Q: What does r²SCAN+U give for the gallium vanadium oxide Ga4V2O9 (P-3c1)?
A: The electron effective mass for density of states calculations is 2.5 m_e, the Nc at room temperature is 9.7e+19 per cm³, the energy separation to the next conduction band of the same spin is 0.00 eV, the effective mass of a hole (m*h) is 4.2 m_e, the density-of-states mass md* for holes is 5.9 m_e and the valence band effective density of states Nv at room temperature is 3.6e+20 per cm³.